CaAl2Si2-type BaMg2As2 was studied in r2SCAN+rVV10, where its mean on site force constant (Ba) equals 70 N/m, its mean on site force constant (Mg) equals 81 N/m and its mean on site force constant (As) equals 102 N/m. CsNdP4O12 (cesium neodymium tetraphosphate) (P2_1) was studied in r2SCAN, where its mean on site force constant (Cs) equals 26 N/m, its mean on site force constant (Nd) equals 219 N/m, its mean on site force constant (P) equals 1041 N/m and its mean on site force constant (O) equals 387 N/m. Ba3NdRu2O9 (P6_3/m) was studied in r2SCAN, where its mean on site force constant (Ba) equals 73 N/m, its mean on site force constant (Nd) equals 248 N/m, its mean on site force constant (Ru) equals 560 N/m and its mean on site force constant (O) equals 165 N/m. Zn3GaCr8S16 (R3m) was studied in r2SCAN, where its mean on site force constant (Zn) equals 102 N/m, its mean on site force constant (Ga) equals 145 N/m, its mean on site force constant (Cr) equals 195 N/m and its mean on site force constant (S) equals 155 N/m. Cs2Ag2HfS4 (C222) was studied in r2SCAN+rVV10, where its mean on site force constant (Cs) equals 27 N/m, its mean on site force constant (Ag) equals 56 N/m, its mean on site force constant (Hf) equals 325 N/m and its mean on site force constant (S) equals 117 N/m. Sr2C3 (Fdd2) was studied in r2SCAN, where its mean on site force constant (Sr) equals 98 N/m and its mean on site force constant (C) equals 425 N/m. Y3In3TiTe8 (R-3m) was studied in r2SCAN+rVV10, where its mean on site force constant (Y) equals 99 N/m, its mean on site force constant (In) equals 31 N/m, its mean on site force constant (Ti) equals 83 N/m and its mean on site force constant (Te) equals 76 N/m. Within r2SCAN+rVV10, GeO (Pca21) is found to have a mean on site force constant (Ge) of 206 N/m and a mean on site force constant (O) of 184 N/m. NiTi4(PO4)6 (R-3) was studied in r2SCAN+U, where its mean on site force constant (Ni) equals 133 N/m, its mean on site force constant (Ti) equals 408 N/m, its mean on site force constant (P) equals 984 N/m and its mean on site force constant (O) equals 356 N/m.